First-principles data

O₉SrV₄ [No. 85] by r2SCAN => volume of the conventional unit cell 371.3 Å³, number of formula units Z 2
antifluorite dilithium oxide by PBEsol => volume of the conventional unit cell (Z = 4) 96.42 Å³